Calculated properties

Task: estimate the DFT-PBE result for GaCrSe2 (R-3m, #166).
Answer: density 5.53 g/cm³, energy above competing phases 123 meV/atom, cohesive energy 3.39 eV/atom and states at Fermi level 0.33 per eV per atom

Task: estimate the r2SCAN+U result for TiTaO4 (C2/m, #12).
Answer: density 7.05 g/cm³ and energy above competing phases 38 meV/atom

Task: estimate the r2SCAN+U+rVV10 result for CsMnCrBr6 (F-43m, #216).
Answer: density 4.24 g/cm³ and energy above competing phases 162 meV/atom

Q: What does r2SCAN+U give for BaNiCo3O8 (R-3m)?
A: The density is 4.71 g/cm³ and the energy above competing phases is 48 meV/atom.

Task: estimate the r2SCAN+rVV10 result for La2GeCl2 (P-3m1, #164).
Answer: density 4.86 g/cm³ and cohesive energy 5.04 eV/atom

Q: What does DFT (r2SCAN) give for Sr2ZnAs2 (I4/mmm, #139)?
A: The density is 4.053 g/cm³, the mean distance to the nearest neighbour is 2.610 Å, the lattice constant a is 4.514 Å, the lattice constant c is 15.71 Å and the mean distance from the As site to its first shell of neighbours is 2.278 Å.

Task: estimate the DFT (r2SCAN) result for BaHfN2 (P4/nmm, #129).
Answer: density 7.97 g/cm³, energy above competing phases -129 meV/atom and cohesive energy 6.07 eV/atom

Q: What does DFT (r2SCAN) give for LaRuIn5 (P4/mmm, #123)?
A: The density is 7.96 g/cm³, the energy above competing phases is -6 meV/atom, the cohesive energy is 3.61 eV/atom and the states at Fermi level is 0.37 per eV per atom.

Task: estimate the DFT-PBE result for Li2MgPd (Fm-3m, #225).
Answer: density 3.87 g/cm³, energy above competing phases 57 meV/atom, cohesive energy 2.44 eV/atom and states at Fermi level 0.37 per eV per atom

Task: estimate the rev-vdW-DF2 result for TlHgF2 (C2/m, #12).
Answer: density 8.58 g/cm³ and energy above competing phases 36 meV/atom

Task: estimate the DFT-PBEsol result for Cs2Cu3Se3 (Cm, #8).
Answer: density 5.64 g/cm³ and states at Fermi level 0.48 per eV per atom

Q: What does DFT (r2SCAN) give for RbPb(CO3)F (P-6m2, #187)?
A: The density is 5.13 g/cm³, the energy above competing phases is -34 meV/atom and the cohesive energy is 4.87 eV/atom.

Task: estimate the DFT (r2SCAN) result for ErMo2Si2C (P4/mmm, #123).
Answer: density 7.68 g/cm³, energy above competing phases 110 meV/atom and states at Fermi level 0.46 per eV per atom

Q: What does DFT (r2SCAN) give for YAu2 (Imma)?
A: The density is 12.33 g/cm³, the energy above competing phases is 87 meV/atom, the cohesive energy is 4.49 eV/atom and the states at Fermi level is 0.49 per eV per atom.

Q: What does DFT-PBE give for ThFeNi2Pt2 (Cmmm, #65)?
A: The density is 13.59 g/cm³, the energy above competing phases is 20 meV/atom, the cohesive energy is 5.93 eV/atom and the states at Fermi level is 0.56 per eV per atom.

Q: What does DFT (r2SCAN) give for CaMnSi (I4/mmm, #139)?
A: The density is 3.27 g/cm³, the energy above competing phases is 37 meV/atom, the cohesive energy is 3.81 eV/atom and the states at Fermi level is 0.13 per eV per atom.